DFT results

1. ZnMoBa<sub>2</sub>N [P4/mmm]: r2SCAN meta-GGA (remark: doubtful) volume of the conventional unit cell (Z = 1) 137.2 Å³, volume per atom 27.44 Å³
2. TiW<sub>5</sub>Ta [Fmm2]: GAM cell volume (Z = 4) 454.6 Å³
3. CsHSO4 [P21/m]: r²SCAN+rVV10 cell volume 216.0 Å³, number of formula units Z 2
4. Cr<sub>9</sub>SrP<sub>5</sub> [P6<sub>3</sub>/mmc]: GGA-PBE volume of the conventional unit cell (Z = 2) 420.6 Å³, volume per atom 14.02 Å³
5. InAg<sub>4</sub>Ba<sub>2</sub>Ge<sub>3</sub> [P-4m2]: r2SCAN meta-GGA volume of the conventional unit cell 239.3 Å³, number of formula units Z 1, volume per atom 23.93 Å³
6. BePt<sub>12</sub>Sc<sub>4</sub> [Im-3m]: r2SCAN meta-GGA unit cell volume (34 atoms) 526.7 Å³, volume per atom 15.49 Å³
7. Ti<sub>2</sub>NaCl<sub>6</sub> [P-31m]: rev-vdW-DF2 unit cell volume 201.7 Å³, number of formula units Z 1
8. AlCoAg<sub>2</sub> [P4/mmm]: rev-vdW-DF2 cell volume (Z = 1) 59.54 Å³
9. GeBiSbTe4 [I-4m2]: vdW-DF-cx conventional cell volume 457.1 Å³, number of atoms in the cell 14
10. NiCoSi<sub>2</sub> [P4/mmm]: GGA-PBE volume of the unit cell 44.01 Å³, number of formula units Z 1
11. SnZrHfBa<sub>3</sub>O<sub>9</sub> [P3m1]: BLYP volume of the conventional unit cell (Z = 1) 232.8 Å³
12. Ga<sub>2</sub>Mg<sub>2</sub>O<sub>3</sub> [Pm]: r2SCAN meta-GGA unit-cell volume 882.4 Å³, number of formula units Z 11
13. Ga2AlAsSb2 [Imm2]: r2SCAN meta-GGA unit cell volume (12 atoms) 322.0 Å³
14. delafossite InCuO<sub>2</sub> [R-3m]: DFT-LDA unit cell volume (hexagonal axes) 161.4 Å³, number of atoms in the cell 12, volume per atom 13.45 Å³
15. Sn<sub>2</sub>Pd<sub>2</sub>AgNi [P3m1]: HSE06 hybrid DFT volume of the conventional unit cell 99.11 Å³, number of atoms in the cell 6
16. TaTiGeSi<sub>3</sub> [C2]: GGA-PBE unit cell volume 178.5 Å³, number of formula units Z 2, volume per atom 14.87 Å³